Q: What does r2SCAN+rVV10 give for Tl₃Th₂PuTe₆ [C2/m]?
A: The centre of gravity of the occupied Te 5p states with respect to the Fermi energy is -3.49 eV.

Task: estimate the r2SCAN meta-GGA result for Zn₄TlP₃ [R-3m].
Answer: centre of gravity of the occupied P 3p states with respect to the Fermi energy -3.12 eV

Task: estimate the r2SCAN+rVV10 result for La₄Bi₃Sb [P2/c].
Answer: centre of gravity of the occupied Bi 6p states with respect to the Fermi energy -1.65 eV, Sb 5s electron count per atom (filled states) 1.5, centre of gravity of the occupied Sb 5s states with respect to the Fermi energy -8.60 eV, Sb 5p electron count per atom (filled states) 3.8 and centre of gravity of the occupied Sb 5p states with respect to the Fermi energy -1.79 eV

Q: What does r2SCAN meta-GGA give for LaCrFeC₂ [I-4m2]?
A: The centre of gravity of the occupied Fe 3d states with respect to the Fermi energy is -2.66 eV, the C 2p electron count per atom (filled states) is 3.3 and the centre of gravity of the occupied C 2p states with respect to the Fermi energy is -3.90 eV.

Task: estimate the r2SCAN meta-GGA result for Cu₃InCr₈S₁₆ [R3m].
Answer: centre of gravity of the occupied Cr 3d states with respect to the Fermi energy -2.35 eV, S 3p electron count per atom (filled states) 4.7 and centre of gravity of the occupied S 3p states with respect to the Fermi energy -3.39 eV

Task: estimate the r2SCAN+rVV10 result for Hg₂InCl [Cmcm].
Answer: centre of gravity of the occupied Cl 3p states with respect to the Fermi energy -4.45 eV

Q: What does r2SCAN+rVV10 give for Y₅Bi₄Se [I4/m]?
A: The centre of gravity of the occupied Se 4p states with respect to the Fermi energy is -4.71 eV.

Q: What does r2SCAN+rVV10 give for ordered Sn₃AsTe₁.₅S₀.₅ [C2/m]?
A: The centre of gravity of the occupied S 3p states with respect to the Fermi energy is -3.58 eV.

Q: What does r2SCAN+rVV10 give for Ag₃TeS₄ [I-42m]?
A: The centre of gravity of the occupied S 3p states with respect to the Fermi energy is -3.47 eV.